DFT results

PET-MAD-S 1.6 (machine-learned potential) predicts that In4Hf2PbO12 [P1] has a unit cell volume of 237.4 Å³ and a number of formula units Z of 1.

PBEsol gives In4N2PAs [I-4] a unit cell volume of 325.2 Å³ and a number of atoms in the cell of 16.

r²SCAN gives Mo3Zn2O8 [P6_3mc, hexagonal] a unit cell volume (26 atoms) of 285.5 Å³ and a volume per atom of 10.98 Å³.

PBE0 predicts that ZnMgKBO3Br2 [R3, rhombohedral] has a unit cell volume (hexagonal axes) of 623.6 Å³ and a number of formula units Z of 3.

LDA gives Ga2Se2Te [R3m] a unit cell volume (hexagonal axes) of 339.7 Å³, a number of atoms in the cell of 15 and a volume per atom of 22.65 Å³.

r²SCAN predicts that Ca2Ni4GaP3 [P-4m2] has a unit cell volume (10 atoms) of 145.5 Å³.

PBEsol gives ordered CsRb0.5Na1.5As [R-3m, rhombohedral] a unit cell volume (hexagonal axes, 24 atoms) of 928.6 Å³.

r²SCAN gives SnAl6Ga4 [I4/mmm, tetragonal] a unit cell volume of 390.7 Å³ and a number of atoms in the cell of 22.

SCAN+rVV10 predicts that SnSi6C [P-42m, tetragonal] has a unit cell volume of 147.8 Å³, a number of atoms in the cell of 8 and a volume per atom of 18.47 Å³.

r²SCAN predicts that SrNH [Pnma, orthorhombic] has a unit cell volume (12 atoms) of 166.3 Å³.

PET-OMAD-S (machine-learned potential) gives Pb2Mg2Se3Te [Cm, monoclinic] a unit cell volume of 410.1 Å³ and a number of formula units Z of 2.

SOGGA gives Y3Au3Ag3In2Ga [Imm2] a unit cell volume of 470.8 Å³ and a number of formula units Z of 2.